Calculations on Ba2AlGe2 (C2/m) with r²SCAN yield a 11 component of the elastic stiffness tensor in Voigt notation of 67.3 GPa, a 12 component of the elastic stiffness tensor in Voigt notation of 23.7 GPa, a 13 component of the elastic stiffness tensor in Voigt notation of 18.4 GPa, a 22 component of the elastic stiffness tensor in Voigt notation of 69.2 GPa, a 23 component of the elastic stiffness tensor in Voigt notation of 28.5 GPa and a 33 component of the elastic stiffness tensor in Voigt notation of 71.9 GPa.
Calculations on Cl on O's site in SrSiO3 (P-1) (site 2i at 0.13 0.6 0.06) with r²SCAN with HSE06 band edges yield a (+/-) defect level above the top of the valence band of 4.91 eV and a (+/-) defect level below the bottom of the conduction band of 1.28 eV.
With r²SCAN+rVV10, we obtain for KNiPS4 (P42/mnm) (at 300 K) a frequency below which phonons contribute 50% of κL in 100 nm grains of 67 cm^-1 and a frequency below which phonons contribute 90% of κL in 100 nm grains of 233 cm^-1.
Calculations on Lu2Zr2S7 (Fd-3m) with SevenNet-l3i5 (machine-learned potential) yield a min. optical phonon freq. at Γ (imag. as negative) of -29.78 cm^-1.
Calculations on TiTa3Ge2C2 (P3m1) with r²SCAN yield a calculated band gap of 0.00 eV.
Calculations on Ag2CdSiS2Se2 (Fmm2) with HSE06 yield a calculated band gap of 1.53 eV.
With r²SCAN, we obtain for a self-trapped hole polaron in RbZn4(BO3)3 (P2/c) an E_trap of 0.70 eV, a level energy relative to the VBM (E − E_VBM) of 1.81 eV, a distortion energy E_dist of 1.11 eV and an activation energy for hopping of 0.23 eV.
Calculations on V3Mn4Al (Pmmm) with r²SCAN yield a saturation magnetization of 0.44 T and a Fermi-level spin polarization of 58 %.
With r²SCAN, we obtain for La3Ta2N5S2 (I4/mmm) a mh (∥ ab) of 0.74 m0.
With r²SCAN, we obtain for SrRhCuGe2 (I-4m2) a G of 38.3 GPa, a Young's modulus (Y) of 99.2 GPa, a Poisson's ratio ν of 0.29, a theoretical density of 7.01 g/cm³, a bulk modulus under hydrostatic loading of 79.6 GPa and a universal anisotropy index A^U of 0.71.
With r²SCAN, we obtain for Cu2InGaSe4 (I-42m) (at 300 K) an a-axis κph within one 100 nm crystallite of 3.0 W m-1 K-1, a κL along b in a single 100 nm grain of 3.0 W m-1 K-1 and a lattice thermal conductivity κL of an individual 100 nm crystallite along the c axis of 2.2 W m-1 K-1.
Calculations on cubic Mg2Si (111)/orthorhombic Sb2S3 (100) with r²SCAN+rVV10 yield an ideal work of separation (W_sep) of 0.50 J/m², a shortest interfacial contact distance of 2.47 Å and an interface dipole potential of -0.94 eV.